Formula & Symmetry & Case & Theory & Remark & Vacuum work function [eV] \\
\hline
CuSnBiTe₃(1 0 0) surface & P2₁/m & 9.0 Å thick film & r2SCAN & doubtful & 4.28 \\
Mg₄CuZn(1 0 0) surface & I422 & 9.8 Å thick film & PBEsol & - & 3.60 \\
Fe2CuGe2 & Pmma & (013) surface & r2SCAN & - & 4.57 \\
SrMg₂AuGa(1 0 0) surface & I4mm & 4.4 Å thick film & TM & - & 2.95 \\
NbFeB(101̄0) surface & P6̄2m & top layer B, then Nb & r2SCAN & - & 4.07 \\
La₂AgN(1 5 1) surface & Cmcm & - & r2SCAN & - & 2.45 \\
V₄SiC₂(1 3 0) surface & Cmcm & - & r2SCAN & - & 4.47 \\
Ti2NbO6 & P42/mnm & (110) surface & r2SCAN & - & 4.70 \\
delta′-Ti₂N(0 0 1) surface & - & - & r2SCAN & - & 3.59 \\
Mn₃Pd₇(1 0 0) surface & C2/m & top layer Pd, then Mn & r2SCAN & - & 4.31 \\
Ag₂GaS₃(0 1 0) surface & Cc & 12.0 Å thick film & r2SCAN-L & - & 6.00 \\
Sr2Mg3Cu2 & C2/m & (010) surface, ending in Sr2Mg3Cu2 over Sr2Mg3Cu2 & r2SCAN & - & 2.99 \\
Ti₂WSi₂ & - & film with its surfaces parallel to the (101) planes, ~11 Å thick, indexed on the ordered crystal's axes, outermost Ti replaced by Hf & HSE06 & - & 3.75 \\
Ca2Ni12P7 & P-6 & (11-20) surface, ending in Ni over CaP (out of Ca2P), Ni and NiP & r2SCAN & - & 3.89 \\
Sc₃Ti₂N₄(2 0 1) surface & C2/m & - & r2SCAN & - & 3.11 \\
ScMnRh₂(1 1 1) surface & P4/mmm & top layer ScMnRh₂, then ScMnRh₂ & r2SCAN & - & 4.07 \\